Pb₅S₄Se [R3m]
functional: MACE-MPA-0 (machine-learned potential)
volume of the unit cell (hexagonal axes): 919.8 Å³
number of formula units Z: 3
volume per atom: 30.66 Å³

LaYC₄ (lanthanum yttrium carbide) [C2/m]
functional: DFT-r2SCAN
volume of the unit cell: 185.5 Å³
number of atoms in the cell: 12

Cu₂NbSi (copper niobium silicide) [Cmcm]
functional: DFT (LDA)
volume of the unit cell: 205.3 Å³
number of atoms in the cell: 16

ordered VS₁.₇₅Se₀.₂₅ [R3m]
functional: PET-OMat-S (machine-learned potential)
volume of the unit cell (hexagonal axes, 36 atoms): 644.9 Å³

Zr₃GeN₂ [P6₃/mmc]
functional: DFT-r2SCAN
volume of the unit cell (Z = 2): 174.0 Å³
volume per atom: 14.50 Å³

CuPt-type In₀.₅Ga₀.₅As
functional: optB88-vdW
volume of the unit cell (hexagonal axes, 12 atoms): 325.9 Å³

lanthanum oxide hydroxide (LaO(OH)) [P6₃mc]
functional: r2SCAN+D4
volume of the unit cell: 99.04 Å³
number of atoms in the cell: 8

Li₃N₃Cl₂ [C2/m]
functional: DFT-r2SCAN
volume of the unit cell: 232.0 Å³
number of atoms in the cell: 16

ScRh₄Si₂ (scandium rhodium silicide) [P4₂/mnm]
functional: DFT-r2SCAN
volume of the unit cell (Z = 2): 207.9 Å³
volume per atom: 14.85 Å³

CuMn₃₁N₃₂ (copper manganese nitride) [I4/mmm]
functional: DFT-r2SCAN
volume of the unit cell (128 atoms): 1172 Å³
volume per atom: 9.160 Å³

Fe6AlSnC2 [I4/mmm]
functional: PET-OMat-S (machine-learned potential)
volume of the unit cell (Z = 2): 216.1 Å³

Rb3AgTe2 [Ibam]
functional: DFT-PBE
volume of the unit cell: 1188 Å³
number of atoms in the cell: 24

Ir₅RhAl₆ intermetallic [Cmmm]
functional: DFT-r2SCAN
volume of the unit cell (24 atoms): 321.0 Å³

Rb₂CaSn intermetallic [P6₃/mmc]
functional: HSE06+D3
volume of the unit cell (Z = 2): 335.0 Å³
volume per atom: 41.87 Å³

La₈CoRh₂Pt intermetallic [P2/m]
functional: DFT-r2SCAN
volume of the unit cell (12 atoms): 386.4 Å³

alpha-NaFeO2-type potassium bismuth sulfide
functional: DFT-PBEsol
volume of the unit cell (hexagonal axes, Z = 3): 319.0 Å³

RbAuO₄H₄ [Amm2]
functional: DFT-r2SCAN
volume of the unit cell: 237.6 Å³
number of formula units Z: 2

Ti₂GeO [Cmmm]
functional: MACE-MPA-0 (machine-learned potential)
remark: doubtful: it relaxed to a cell whose proportions differ from the given one's by over 8%
volume of the unit cell (Z = 2): 121.4 Å³
volume per atom: 15.18 Å³

Ba2CuRuO6 [I4/mmm]
functional: DFT-r2SCAN
volume of the unit cell (Z = 2): 262.6 Å³

LiLa₂BiO₆ (lithium lanthanum bismuth oxide) [P2₁/c]
functional: DFT-PBE
volume of the unit cell: 283.2 Å³
number of atoms in the cell: 20
volume per atom: 14.16 Å³

V₁₂PtSn₃ intermetallic [Pmmm]
functional: DFT-r2SCAN
volume of the unit cell: 240.8 Å³
number of formula units Z: 1

Y₃AuC (yttrium gold carbide) [Pnma]
functional: DFT-r2SCAN
volume of the unit cell: 455.6 Å³
number of atoms in the cell: 20
volume per atom: 22.78 Å³

Ta₂WMoP₄ (tantalum tungsten molybdenum phosphide) [P3m1]
functional: PET-OMat-S (machine-learned potential)
volume of the unit cell: 121.8 Å³
number of atoms in the cell: 8

Mg₃Sc₂Os intermetallic [P4/mmm]
functional: LAK
volume of the unit cell (6 atoms): 127.3 Å³
volume per atom: 21.22 Å³

Ag₃Au₄In intermetallic [I4/mmm]
functional: DFT-r2SCAN
volume of the unit cell: 286.1 Å³
number of formula units Z: 2
volume per atom: 17.88 Å³

NaLaSiS4 [P21]
functional: DFT-r2SCAN
volume of the unit cell: 339.2 Å³
number of formula units Z: 2

MnRhTe (manganese rhodium telluride) [F-43m]
functional: DFT-HSE06
volume of the unit cell (Z = 4): 232.6 Å³

AlDyCO [R-3m]
functional: r2SCAN+rVV10
volume of the unit cell (hexagonal axes, 24 atoms): 311.8 Å³

TaCu₅Zn₄ intermetallic [P4/mmm]
functional: DFT-r2SCAN
volume of the unit cell (10 atoms): 129.0 Å³
volume per atom: 12.90 Å³

VW₃ intermetallic [Immm]
functional: SOGGA
volume of the unit cell (Z = 2): 119.4 Å³

ScZrRu2 [I4/mmm]
functional: vdW-DF2
volume of the unit cell (Z = 2): 144.4 Å³

LuBeF₅ (lutetium beryllium fluoride) [C2/c]
functional: DFT-r2SCAN
volume of the unit cell: 411.3 Å³
number of formula units Z: 4
volume per atom: 14.69 Å³